## LaIrO3 (space group Pnma)
r2SCAN, harmonic, at constant volume results
constant-volume heat capacity at 298 K (r2SCAN, harmonic approximation): 100.5 J/(mol K)

## Ba2SnS4 (space group P21/c)
r2SCAN+rVV10, harmonic, at constant volume results
constant-volume heat capacity at 298 K (r2SCAN, harmonic approximation): 163.1 J/(mol K)

## CaGaC3 (space group R-3m)
r2SCAN, harmonic, at constant volume results
constant-volume heat capacity at 298 K (r2SCAN, harmonic approximation): 75.0 J/(mol K)

## FeCuAl (space group P4/nmm)
r2SCAN, harmonic, at constant volume results
constant-volume heat capacity at 298 K (r2SCAN, harmonic approximation): 67.8 J/(mol K)

## Ni5Ge3 (space group C2/c, no. 15)
r2SCAN, harmonic, at constant volume results
constant-volume heat capacity at 298 K (r2SCAN, harmonic approximation): 185.6 J/(mol K)

## PdBe (space group Pnma, no. 62)
r2SCAN, harmonic, at constant volume results
constant-volume heat capacity at 298 K (r2SCAN, harmonic approximation): 40.8 J/(mol K)

## Cs2HfS3 (space group Cmcm, no. 63)
r2SCAN+rVV10, harmonic, at constant volume results
constant-volume heat capacity at 298 K (r2SCAN, harmonic approximation): 140.4 J/(mol K)

## Tc3Co4Si (space group I4/mmm, no. 139)
r2SCAN, harmonic, at constant volume results
constant-volume heat capacity at 298 K (r2SCAN, harmonic approximation): 181.6 J/(mol K)